Simulation summary

Task: estimate the r²SCAN result for BiMgCaH (space group #129).
Answer: volume of the conventional unit cell 176.3 Å³ and number of atoms in the cell 8

Q: What does r2SCAN+rVV10 give for MnLaSbTe (space group #129)?
A: The volume of the conventional unit cell (Z = 2) is 267.4 Å³ and the volume per atom is 33.42 Å³.

Task: estimate the vdW-DF3-opt2 result for Mg2SCl2 (space group P-3m1).
Answer: volume of the conventional unit cell 101.4 Å³ and number of formula units Z 1

Q: What does PBEsol give for GaLiI₄ (space group #82) (remark: doubtful: it relaxed to a cell whose proportions differ from the given one's by over 8%)?
A: The volume of the conventional unit cell (12 atoms) is 466.3 Å³.

Q: What does r2SCANh give for TcW₇AgBa₂₃O₄₈ (space group #107)?
A: The volume of the conventional unit cell is 2699 Å³ and the number of formula units Z is 2.

Task: estimate the r2SCAN+D3(BJ) result for C6H4ClNO2 (space group P1).
Answer: volume of the conventional unit cell 151.8 Å³, number of atoms in the cell 14 and volume per atom 10.85 Å³

Task: estimate the PET-MAD-S 1.6 (machine-learned potential) result for NbHf₃N₄ (space group #10).
Answer: volume of the conventional unit cell (8 atoms) 91.63 Å³

Task: estimate the r2SCAN+rVV10 result for Ta₈Ge (space group #139).
Answer: volume of the conventional unit cell 316.0 Å³ and number of formula units Z 2

Q: What does PBEsol give for SnCa (space group #123)?
A: The volume of the conventional unit cell is 53.50 Å³ and the number of atoms in the cell is 2.

Q: What does Stillinger-Weber (force field) give for HgCd₃Te₄ (space group #215)?
A: The volume of the conventional unit cell is 271.3 Å³ and the number of formula units Z is 1.

Q: What does SOGGA give for PtRuW₂ (space group #123)?
A: The volume of the conventional unit cell (4 atoms) is 58.59 Å³.

Q: What does r²SCAN give for Pb2Sn2MgS5 (space group R3m)?
A: The volume of the conventional unit cell (hexagonal axes, Z = 3) is 721.0 Å³ and the volume per atom is 24.03 Å³.